## Co2Sn2ThY (P4/nmm)
DFT (r2SCAN) results
bulk modulus: 77 GPa

## MoSi2Zr3 (Cmmm)
PET-OMAD-S (machine-learned potential) results
bulk modulus: 138 GPa

## In7Pt2Zr (I4/mmm)
DFT (r2SCAN) results
bulk modulus: 97 GPa

## CaCl2 (Pbcn)
r2SCAN+rVV10 results
bulk modulus: 34 GPa

## O4SiTi (I-4)
DFT (PBEsol) results
bulk modulus: 108 GPa

## Al2HfRu3 (P4/mmm)
DFT (r2SCAN) results
bulk modulus: 213 GPa

## Ba4Sr3Ca4 (C2/m)
DFT (r2SCAN) results
bulk modulus: 11 GPa

## O8PbSi2Sn (P2/m)
PET-OMAD-S+D3(BJ) (machine-learned potential) results
bulk modulus: 226 GPa

## PdPtAuB (R3m)
DFT (r2SCAN) results
bulk modulus: 168 GPa

## InNb3Ta2 (P4/mmm)
DFT (r2SCAN) results
bulk modulus: 168 GPa

## P2Sr (P21/c)
DFT (r2SCAN) results
bulk modulus: 42 GPa

## Fe2Co5 (R-3m)
DFT (r2SCAN) results
bulk modulus: 202 GPa

## MgF2 (Pbcn)
DFT (r2SCAN) results
bulk modulus: 102 GPa
experiment: bulk modulus = 69 GPa (α-PbO2 type)

## MnSi2Ta (Immm)
DFT (r2SCAN) results
bulk modulus: 196 GPa

## AgGaSe3Zn (Cm)
r2SCAN+rVV10 results
bulk modulus: 63 GPa

## GeS3Sc6 (P21/m)
DFT (r2SCAN) results
bulk modulus: 85 GPa

## MgPSbSn (I212121)
DFT (r2SCAN) results
bulk modulus: 49 GPa

## S3SbSc4 (P63/mmc)
DFT (r2SCAN) results
bulk modulus: 95 GPa

## CoSiSn (P21/m)
DFT (PBEsol) results
bulk modulus: 124 GPa

## FeO4Ru (P21/c)
r2SCAN+U results
bulk modulus: 212 GPa

## BaSn(BO3)2 (R-3)
DFT (r2SCAN) results
bulk modulus: 108 GPa

## Ba3O9ScZr2 (P-3m1)
DFT (r2SCAN) results
bulk modulus: 148 GPa

## GeSbSe (Cmm2)
r2SCAN+rVV10 results
bulk modulus: 25 GPa

## Ba2Ir7O18 (P-1)
DFT (r2SCAN) results
bulk modulus: 146 GPa

## In2Li5S4SbSe2Te2 (P2)
r2SCAN+rVV10 results
bulk modulus: 32 GPa

## BCu2S3 (Cc)
DFT (r2SCAN) results
bulk modulus: 106 GPa

## CuNiSi2Sr (I-4m2)
DFT (r2SCAN) results
bulk modulus: 94 GPa

## CrNi4Zn3 (P4/mmm)
DFT (r2SCAN) results
bulk modulus: 165 GPa

## AsLa4SSe2 (P2/m)
r2SCAN+rVV10 results
bulk modulus: 77 GPa

## Ir3RhSi4Y2 (P-4m2)
DFT (r2SCAN) results
bulk modulus: 182 GPa

## Ge3MoNb4 (I4/mcm)
DFT (r2SCAN) results
bulk modulus: 201 GPa

## BLi2Ni2 (Pbam)
DFT (r2SCAN) results
bulk modulus: 104 GPa